Computed values

DFT (LDA) gives Cs2Rb2KCuBi2 (space group R-3m) (remark: doubtful: it includes the strain energy of another functional's geometry) a formation energy of -0.35 eV atom⁻¹.

DFT-HSE06 gives AsBi$_{3}$Te$_{6}$ (space group #160) a formation energy of -0.17 eV atom⁻¹.

DFT-r2SCAN predicts that Al$_{3}$Nb$_{12}$Sb (space group #47) has a formation energy of -0.26 eV atom⁻¹.

DFT-r2SCAN gives Hg$_{4}$Pd (space group #229) a formation energy of -0.13 eV atom⁻¹.

rMS-RPBEl predicts that PdTa (space group #123) has a formation energy of -0.34 eV atom⁻¹.

RPA@r2SCAN predicts that BaN$_{2}$O$_{8}$Si (space group #12) has a formation energy of -1.05 eV atom⁻¹.

DFT-HSE06 predicts that IrSeSn (space group #14) has a formation energy of -0.53 eV atom⁻¹.

DFT-r2SCAN gives Cu$_{4}$Hf$_{3}$Zr (space group #123) (remark: doubtful) a formation energy of -0.11 eV atom⁻¹.